According to PET-OMAD-S+D3(BJ) (machine-learned potential), the (11-20) Al4As4InSb surface (space group #160) (8.3 Å film) has a γ_surf of 0.89 J m-2. According to DFT (r2SCAN), pyrite-type NiSe2 (space group #205) has a largest sphere-integrated spin magnetic moment of 1.22 μ_B and a stabilization energy of the best altermagnetic state over the best competing magnetic state of -1.9 meV per magnetic atom. At the DFT (r2SCAN) level, F7SiY (space group #4) shows a dE_g/dP of 44.0 meV/GPa, a calculated band gap volume deformation potential of -2.95 eV, a calculated volume deformation potential of the minimum direct band gap of -3.17 eV and a B of 67.0 GPa. At the DFT (PBEsol) level, AlB2LuO6 (space group #148) shows a unit cell dimension a of 4.681 Å, a c of 14.99 Å, a ρ of 5.594 g/cm³ and a mean nearest-neighbour distance of 1.522 Å. At the r2SCAN+U level, FeMn3Ni2O24P6 (space group #1) shows an E_f of -2.15 eV atom⁻¹. According to r2SCAN+U, 2H-AgFeO2 (space group P63/mmc) (at 600 K) has a Λ_median of heat-carrying phonons of 22 nm, a median group speed of heat-conducting phonon modes of 3.7 km/s and a median lifetime of heat-carrying phonons of 5.1 ps. According to DFT (r2SCAN), CuPt2Sc (space group #47) has a DOS at the Fermi level (SOC included) of 0.29 per eV per atom and an atomization energy per atom with SOC of 5.40 eV atom⁻¹. At the DFT (r2SCAN) level, Sr2Ni5Ga4 (space group Fmmm) shows an unsigned quadrupole coupling constant (QCC) of Ga of 34.2 MHz and a highest Ga NQR frequency of 17.6 MHz. At the DFT (r2SCAN) level, FHf (space group #225) shows an E_f of -1.13 eV atom⁻¹. According to DFT (r2SCAN), Pd3Pt4Ag2 (space group P3m1) has a worst-axis ρ_0λ of 21.9 ×10⁻¹⁶ Ω m² and a spin polarization of the current of 1 %. At the hybrid DFT (HSE06) level, Ta2TiNb12 (space group I4/m) (-2.25% uniaxial strain along [001]) shows a density of states N(E) averaged over approximately E_F ± 0.4 eV of 1.171 states/eV per atom, a strain energy per atom of 3.705 meV per atom and a uniaxial stress σ (positive in tension) of -3.097 GPa. According to DFT (r2SCAN), Hf3Ni2Si3 (space group #63) has a Hf 5d projected DOS at the Fermi level (states/eV per Hf atom) of 0.58, a Ni 3d projected DOS at the Fermi level (states/eV per Ni atom) of 0.40 and a Si 3p projected DOS at the Fermi level (states/eV per Si atom) of 0.15. According to DFT (r2SCAN), MgNY3 (space group #221) has a D(E_F) of 0.78 per eV per atom. According to GW (G0W0@r2SCAN), Ba2HfO4 (space group #55) has a calculated E_g (direct) of 4.98 eV, a Z factor at the valence band edge of 0.77, a spectral weight of the quasiparticle peak at the CBM of 0.84, a calculated E_g (with SOC) of 4.91 eV and a calculated smallest same-k valence-to-conduction gap with SOC of 4.98 eV. According to DFT (r2SCAN), Ga4La2Pd3Sn (space group #115) has a shear modulus of elasticity of 28.6 GPa, a Young's modulus (Y) of 78.3 GPa, a transverse contraction ratio of 0.37, a ρ of 8.08 g/cm³, a B of 97.9 GPa and a universal anisotropy of 0.49. According to DFT (r2SCAN), PdZn8 (space group #139) has a worst-axis ρ_0λ of 11.9 ×10⁻¹⁶ Ω m².